Simulation summary

Calculations on Pm-3m AuZn(110) on F-43m ZnS(110) with r²SCAN+rVV10 (remark: this method failed a lab check: work of separation) yield a work of separation of 0.791 J/m².